According to r²SCAN with spin–orbit coupling, Co2NiCuN (space group P4/mmm) has a Cu orbital moment for magnetization along the a axis of 0.004 μ_B and a N orbital moment for magnetization along the a axis of 0.002 μ_B.
According to r²SCAN, bismuth cobaltite (space group Pnma) has a spin-wave bandwidth of 91 meV.
At the r²SCAN level, HfZrNi2Si4 (space group P4mm) shows a ΔHf of -0.65 eV atom⁻¹.
According to r²SCAN, MgPt3Ga3 (space group R-3) has a volume of 16.3 Å³ per atom.
According to r²SCAN+rVV10, RbLaHgTe3 (space group Cmcm) has a mh* along a of 0.26 m_0, a mh* (∥ b) of 1.6 m_0 and a mh* (∥ c) of 2.1 m_0.
According to r²SCAN, Cu4Al3 (space group R-3) has an elastic modulus c15 of 40.2 GPa.
At the r²SCAN level, WNi9Sb2 (space group P4/mmm) shows a calculated E_gap with SO coupling of 0.00 eV.
At the r²SCAN with HSE06 band edges level, Zr(i) in Ba4Zr3O10 (space group I4/mmm) shows a number of unpaired electrons in the +4 charge state of 0.00 and a number of unpaired electrons in the +3 charge state of 1.
According to r²SCAN+rVV10, ordered Mg0.5Hg0.5S (space group Pna21) has a ΔHf of -0.92 eV atom⁻¹.
According to r²SCAN, Nd3Tl (space group Pm-3m) has an Im ε_inter at ħω = 3 eV of 8.8 and an Im ε_inter at ħω = 5 eV of 8.9.
At the PBEsol level, Zn(Fe) (next to 6 Al and 2 Ga) in ordered FeGa0.25Al0.75 (space group Pmmm) (25% Zn) shows a lattice constant a of 2.942 Å, a unit cell dimension b of 4.051 Å, a cell parameter along the c axis of 8.118 Å, an avg. dopant–NN distance (8 neighbors) of 2.564 Å and a ΔV_atom/V_atom of 4.866 %.
According to r²SCANh, BaTa6O16 (space group Amm2) (remark: without LO-TO splitting) has a maximum zone-center phonon frequency (no LO-TO splitting) of 908 1/cm.